Computed values

Calculations on the NiTi2(111) surface (#227) (3 Ti termination above Ni) with r2SCAN yield a workfunction of 3.20 eV.

Calculations on the RhLiKF6(11-20) surface (#149) (7.8 Å film) with PBEsol yield a workfunction of 6.92 eV.

With HSE06, we obtain for the AlAu2(100) surface (#62) (13.6 Å film) a workfunction of 4.60 eV.

Calculations on the WTaSi4(110) surface (#123) with r2SCAN yield a workfunction of 4.16 eV.

Calculations on the (101) surface of LuNiGa (Pnma) (no spin) with r2SCAN yield a workfunction of 3.29 eV.

With r2SCAN, we obtain for the (111) surface of γ-Cu3Sn (Fm-3m) (ending in half a plane of Sn over Cu) a workfunction of 4.66 eV.

With r2SCAN, we obtain for the Nb5SrSe8(001) surface (#12) (Nb termination above SrSe2) a workfunction of 3.17 eV.

Calculations on the Ni4GdB(10-10) surface (#191) (Gd2Ni2 termination above NiB) with r2SCAN yield a workfunction of 3.71 eV.

Calculations on the fluorite-type Sn2Pt(311) surface (3.9 Å film) with r2SCAN-L yield a workfunction of 4.19 eV.

Calculations on the OsTa2(001) surface (#139) with r2SCAN yield a workfunction of 3.79 eV.

Calculations on the AgTlTe2(103) surface (#129) with r2SCAN yield a workfunction of 4.91 eV.

With r2SCAN, we obtain for the zeta-Fe2N-type W2C(010) surface (W2C termination above W2C) a workfunction of 4.65 eV. In the lab, W2C (phase not stated) shows a work function of 4.58 eV (Richardson constant 190 A/cm2K2).

With optB88-vdW, we obtain for the Ta2CN(11-20) surface (#187) (7.4 Å film) a workfunction of 4.69 eV.

Calculations on the YbLaSe3(010) surface (#63) (half a layer of La termination above 2 Se) with r2SCAN+rVV10 yield a workfunction of 3.42 eV.

Calculations on the InCo3C(310) surface (#221) with r2SCAN yield a workfunction of 4.51 eV.

With r2SCAN, we obtain for the Au3PdHf2(110) surface (#99) (7.4 Å film) a workfunction of 4.47 eV.

With r2SCAN, we obtain for the Ti2Bi5O12(11-2) surface (#12) a workfunction of 5.47 eV.

Calculations on the CuBa2O3(100) surface (#71) (7.5 Å film) with MS-PBEl yield a workfunction of 1.95 eV.

Calculations on the Sn4Ga2Mn6Th(11-22) surface (#191) with r2SCAN yield a workfunction of 3.92 eV.

With r2SCAN, we obtain for the Ta4C3(01-12) surface (#160) (C termination above Ta) a workfunction of 4.73 eV.

Calculations on the Cr2WNd3B12(133) surface (#65) with r2SCAN yield a workfunction of 3.74 eV.

With r2SCAN, we obtain for the Ir3LuB2(11-21) surface (#191) (half a layer of Ir termination above LuIr2B2) a workfunction of 4.80 eV.

Calculations on the (100) surface of PdPb2 (I4/mcm) (17.2 Å film) with HISS yield a workfunction of 3.99 eV.

With r2SCAN, we obtain for the (10-10) surface of Ti5Si3N (P63/mcm) a workfunction of 4.52 eV.